Calculated properties

Ni4CoFeS8 (F-43m) by r2SCAN => average Bader volume of Ni 9.5 Å³, average Bader volume of Co 12.4 Å³, average Bader volume of Fe 12.0 Å³, average Bader volume of S 19.6 Å³
Sc2Ni17C3 (R-3m) by r2SCAN => average Bader volume of Sc 10.6 Å³, average Bader volume of Ni 11.5 Å³, average Bader volume of C 9.3 Å³
K2V(CO3)(PO4) (P2_1/m) by r2SCAN+U => average Bader volume of K 19.0 Å³, average Bader volume of V 8.5 Å³, average Bader volume of C 3.4 Å³, average Bader volume of P 2.9 Å³, average Bader volume of O 16.2 Å³
Ti3Pt4Sb4 (I-42m) by r2SCAN => average Bader volume of Ti 10.7 Å³, average Bader volume of Pt 25.8 Å³, average Bader volume of Sb 24.8 Å³
fluorite-type PtSn2 (Fm-3m) by r2SCAN => average Bader volume of Pt 24.8 Å³, average Bader volume of Sn 21.6 Å³
C36H34N2NiO6 (P-1) by r2SCAN+rVV10 => average Bader volume of N 11.3 Å³, average Bader volume of H 6.5 Å³, average Bader volume of Ni 9.9 Å³, average Bader volume of C 10.3 Å³, average Bader volume of O 15.7 Å³
Cr5Rh6Sb (C2/m) by r2SCAN => average Bader volume of Cr 10.5 Å³, average Bader volume of Rh 16.8 Å³, average Bader volume of Sb 16.4 Å³
Hf5Mn4Cu (P4/mmm) by r2SCAN => average Bader volume of Hf 15.6 Å³, average Bader volume of Mn 18.0 Å³, average Bader volume of Cu 17.9 Å³
Er12Re5C15 (P-62m) by r2SCAN => average Bader volume of Er 14.8 Å³, average Bader volume of Re 20.7 Å³, average Bader volume of C 14.0 Å³
K5TcO6 (C2/m) by r2SCAN => average Bader volume of K 19.1 Å³, average Bader volume of Tc 8.6 Å³, average Bader volume of O 15.4 Å³
β-nickel oxalate by r2SCAN+U => average Bader volume of Ni 9.4 Å³, average Bader volume of C 3.7 Å³, average Bader volume of O 13.0 Å³
MgAg4Au (C2/m) by r2SCAN => average Bader volume of Mg 6.1 Å³, average Bader volume of Ag 19.0 Å³, average Bader volume of Au 22.3 Å³
trirutile-type magnesium bismuthate by r2SCAN => average Bader volume of Bi 12.6 Å³, average Bader volume of Mg 4.7 Å³, average Bader volume of O 14.1 Å³
Sr12Au6N (R-3) by r2SCAN => average Bader volume of Sr 25.5 Å³, average Bader volume of Au 56.5 Å³, average Bader volume of N 25.6 Å³
AuZn8Ga2 (C2/m) by r2SCAN => average Bader volume of Au 22.0 Å³, average Bader volume of Zn 14.9 Å³, average Bader volume of Ga 18.1 Å³
Ti5Ni3 (I4/mcm) by r2SCAN => average Bader volume of Ti 11.5 Å³, average Bader volume of Ni 19.0 Å³
C7H6ClN5Zn (Cc) by r2SCAN+rVV10 => average Bader volume of Zn 11.5 Å³, average Bader volume of C 9.7 Å³, average Bader volume of N 13.8 Å³, average Bader volume of H 6.6 Å³, average Bader volume of Cl 35.0 Å³
Ca2Au3Zn4In (P-4m2) by r2SCAN => average Bader volume of Ca 14.6 Å³, average Bader volume of Au 28.3 Å³, average Bader volume of Zn 16.8 Å³, average Bader volume of In 22.4 Å³
Zr4VSe8 (C2/m) by r2SCAN => average Bader volume of Zr 13.8 Å³, average Bader volume of V 11.8 Å³, average Bader volume of Se 30.0 Å³
SrAuAl (P-6m2) by r2SCAN => average Bader volume of Sr 19.8 Å³, average Bader volume of Au 39.4 Å³, average Bader volume of Al 18.5 Å³
YbCd2 (P6_3/mmc) by r2SCAN => average Bader volume of Yb 19.9 Å³, average Bader volume of Cd 26.3 Å³
Pr2Co6Al19 (C2/m) by r2SCAN => average Bader volume of Pr 20.5 Å³, average Bader volume of Co 29.6 Å³, average Bader volume of Al 10.5 Å³
Cs2TaCl4F2 (C2/m) by r2SCAN+rVV10 => average Bader volume of Cs 36.4 Å³, average Bader volume of Ta 11.6 Å³, average Bader volume of Cl 32.2 Å³, average Bader volume of F 17.8 Å³
Ti(AsO4)F (C2/c) by r2SCAN => average Bader volume of Ti 6.8 Å³, average Bader volume of As 7.5 Å³, average Bader volume of O 15.4 Å³, average Bader volume of F 13.8 Å³